Simulation summary

HgMnAl4Se8 (P-4, no. 81)
functional: r2SCAN+rVV10
E_hull: 1 meV/atom
cohesive energy per atom: 3.82 eV per atom
volumetric mass density: 4.70 g/cm^3
spin-orbit-corrected formation energy per atom: -0.902 eV per atom

Y4Ni2Ag5 (P2/m, no. 10)
functional: r²SCAN
E_f: -0.29 eV per atom

SrAgZnGa2 (I-4m2, no. 119)
functional: PBEsol
ab-plane ρ × λ: 12.00 10⁻¹⁶ Ω m²
c-axis resistivity–mean free path product: 11.25 10⁻¹⁶ Ω m²
Poisson's ratio ν_H in the Hill approximation: 0.312
speed of sound (longitudinal, polycrystalline): 3.880 km s⁻¹
speed of sound (shear waves, polycrystal): 2.028 km s⁻¹
elastic-constant Debye temperature T_D: 246.9 K

GdScO2 (R-3m, no. 166)
functional: SevenNet-l3i5 (machine-learned potential)
arithmetic mean of the Voigt and Reuss shear moduli: 36.68 GPa
Young's modulus (Voigt–Reuss–Hill average): 96.81 GPa
C11: 144.7 GPa
C12: 64.95 GPa
C13: 53.31 GPa
C33: 172.8 GPa

C5H7Br2ClN2O (P21/c, no. 14)
functional: r2SCAN+rVV10
H–Cl nearest-neighbor distance: 2.08 Å

Li7SbO6 (R3)
functional: r²SCAN
bulk elastic modulus: 98 GPa

FeAuAl2 (P4/mmm, no. 123)
functional: r²SCAN
total DOS at the Fermi energy calculated with SOC: 0.24 per eV per atom

CaFeAsF (P4/nmm, no. 129)
functional: r²SCAN
root-mean-square displacement of calcium along the c axis at 298 K: 0.100 Å
root mean square atomic displacement (Ca, ⊥ c, 298 K): 0.089 Å
root-mean-square displacement of iron along the c axis at 298 K: 0.093 Å
root mean square atomic displacement (Fe, ⊥ c, 298 K): 0.083 Å
root-mean-square displacement of arsenic along the c axis at 298 K: 0.087 Å
root mean square atomic displacement (As, ⊥ c, 298 K): 0.083 Å

Sc2MnCo3 (P63/mmc), (10-10) surface
functional: r2SCAN+rVV10
surface formation energy: 2.21 J/m^2

LiNi2P3O10 (P21/m, no. 11)
functional: r2SCAN+U
maximum local spin magnetic moment μ_spin within a sphere: 1.74 Bohr magnetons
splitting between spin-up and spin-down bands averaged over the top 1 eV of filled states: 0.015 eV
mean spin-splitting energy over the first 1 eV of the unoccupied bands: 0.002 eV

IrAs3 (Im-3), (100) surface, ending in half a plane of As over As and Ir, from the bulk band edges
functional: r²SCAN
E_vac − E_VBM: 4.63 eV

Ca2Pd6Sn (P-3m1, no. 164)
functional: r²SCAN
plasma frequency: 4.37 eV
Fermi velocity v_F (rms): 6.62 ×10⁵ m/s
ρ_0 × λ: 17.8 ×10⁻¹⁶ Ω m²
lowest Drude plasma frequency: 3.72 eV
ħω_p (max): 5.44 eV
figure of merit ρλ along the optimal transport axis: 12.6 ×10⁻¹⁶ Ω m²

Mg6HfS8 (Fm-3m, no. 225)
functional: r²SCAN
rate of change of the band gap with pressure: -27.7 meV/GPa
computed band-gap deformation potential dE_g/d ln V: 1.90 eV
computed rate of change of the minimum vertical gap with the natural logarithm of volume: 2.40 eV
inverse volume compressibility: 68.5 GPa

PbGaSbO6 (P-31c)
functional: HSE06
computed min. direct gap: 1.52 eV
bandgap calculated with spin–orbit coupling (SOC): 1.50 eV
computed lowest direct bandgap including spin-orbit interaction: 1.55 eV

ordered MoReS3.5Se0.5 (P3m1, no. 156)
functional: HSE06+D3(BJ)
average volume per atom: 16.9 A^3/atom

MoSi2-type Cr2Al, +1.6% (110) biaxial strain, out-of-plane dimension fixed
functional: r²SCAN
lowest optical phonon frequency at Γ (imaginary shown as negative): 214.3 cm-1

SrPdSbO6 (P312, no. 149)
functional: r²SCAN
net magnetic moment μ: 0.11 μ_B/atom

CaCu2F6 (I4/mmm)
functional: r²SCAN
C11: 112 GPa
C12: 106 GPa
C13: 40.6 GPa
C33: 225 GPa
C44: 16.9 GPa
C66: 22.8 GPa

Pt2AuIn4 (R-3m, no. 166)
functional: r²SCAN
resistivity × MFP, worst axis: 13.8 ×10⁻¹⁶ Ω m²

Ti6MnSb2 (P-62m)
functional: r²SCAN
Curie–Weiss temperature: 437 K

Ca3Mg7Ag4 (C2/m, no. 12)
functional: r²SCAN
average QTAIM charge of Ca: 1.35 e
average QTAIM charge of Mg: 1.04 e
average QTAIM charge of Ag: -2.83 e

monoclinic AlNbO4 (C2/m), Si on Al's site
functional: r2SCAN with HSE06 band edges
remark: further charges may be stable
trap level E_t − E_v (1+/0): 4.40 eV

Ni2MnGa (I4/mmm, no. 139)
functional: PBEsol+DMFT
maximum long-time d-shell magnetic moment in the paramagnetic phase: 3.345 Bohr magnetons
maximum instantaneous local moment of a d shell: 3.534 Bohr magnetons

Ga2Al5P7 (R3m, no. 160)
functional: PET-OMat-S (machine-learned potential)
arithmetic mean of the Voigt and Reuss shear moduli: 48.29 GPa
Young's modulus (Voigt–Reuss–Hill average): 120.6 GPa
C11: 153.1 GPa
C12: 48.40 GPa
C13: 38.98 GPa
C33: 161.8 GPa